Computed values

Formula  Symmetry  System  Theory  Result
SnSe$_{0.625}$Te$_{0.375}$  Pnma  substitutionally disordered alloy  r2SCAN+rVV10  average Sn–Se nearest-neighbor distance 2.77 Å; average Sn–Te nearest-neighbor distance 2.96 Å
CdSn$_{0.633}$Si$_{0.367}$P$_{2}$  I$\bar{4}$2d  substitutionally disordered alloy  r2SCAN+rVV10  average Sn–P nearest-neighbor distance 2.50 Å; average Si–P nearest-neighbor distance 2.27 Å
Ni$_{0.492}$Al$_{0.508}$  Fm$\bar{3}$m  substitutionally disordered alloy  r²SCAN  mean separation between nearest-neighbor nickel atoms 2.62 Å; average Ni–Al nearest-neighbor distance 2.53 Å; mean separation between nearest-neighbor aluminum atoms 2.71 Å
Sn$_{0.75}$Pt$_{0.25}$O$_{2}$  P4$_{2}$/mnm  substitutionally disordered alloy  r²SCAN  average Sn–O nearest-neighbor distance 2.06 Å; average Pt–O nearest-neighbor distance 2.02 Å
Si$_{0.923}$Ti$_{0.077}$C  F$\bar{4}$3m  substitutionally disordered alloy  r²SCAN  average Si–C nearest-neighbor distance 1.89 Å; average Ti–C nearest-neighbor distance 2.01 Å
Ni$_{1.5}$Mg$_{0.5}$GeO$_{4}$  Fd$\bar{3}$m  substitutionally disordered alloy  r2SCAN+U  average Ni–O nearest-neighbor distance 2.06 Å; average Mg–O nearest-neighbor distance 2.06 Å
In$_{0.246}$Al$_{0.754}$P  F$\bar{4}$3m  substitutionally disordered alloy  r2SCAN+rVV10  average In–P nearest-neighbor distance 2.52 Å; average Al–P nearest-neighbor distance 2.38 Å
WS$_{1.256}$O$_{0.744}$  R3m  substitutionally disordered alloy  r2SCAN+rVV10  average W–S nearest-neighbor distance 2.40 Å; average W–O nearest-neighbor distance 2.06 Å
V$_{0.75}$Sc$_{0.25}$B$_{2}$  P6/mmm  substitutionally disordered alloy  r²SCAN  average V–B nearest-neighbor distance 2.34 Å; average Sc–B nearest-neighbor distance 2.37 Å
Sn$_{0.238}$Ge$_{0.762}$O$_{2}$  P4$_{2}$/mnm  substitutionally disordered alloy  r²SCAN  average Sn–O nearest-neighbor distance 2.03 Å; average Ge–O nearest-neighbor distance 1.90 Å
TiSi0.5B0.5  Pnma  random alloy  r²SCAN  mean separation between nearest-neighbor silicon atoms 2.29 Å; average Si–B nearest-neighbor distance 2.09 Å; mean separation between nearest-neighbor boron atoms 1.84 Å
Cd$_{0.486}$Mg$_{0.514}$Se  F$\bar{4}$3m  substitutionally disordered alloy  r2SCAN+rVV10  average Cd–Se nearest-neighbor distance 2.64 Å; average Mg–Se nearest-neighbor distance 2.57 Å
Lu0.25Sc0.75Ag4  I4/m  random alloy  r²SCAN  average Lu–Ag nearest-neighbor distance 2.97 Å; average Sc–Ag nearest-neighbor distance 2.94 Å
IrAl$_{0.233}$Sc$_{0.767}$  Pm$\bar{3}$m  substitutionally disordered alloy  r²SCAN  average Ir–Al nearest-neighbor distance 2.70 Å; average Ir–Sc nearest-neighbor distance 2.75 Å
Sc$_{0.25}$Hf$_{0.75}$Al$_{3}$  Pm$\bar{3}$m  substitutionally disordered alloy  r²SCAN  average Sc–Al nearest-neighbor distance 2.88 Å; average Hf–Al nearest-neighbor distance 2.88 Å
GaP$_{0.969}$N$_{0.031}$  F$\bar{4}$3m  substitutionally disordered alloy  r²SCAN  average Ga–P nearest-neighbor distance 2.36 Å; average Ga–N nearest-neighbor distance 2.05 Å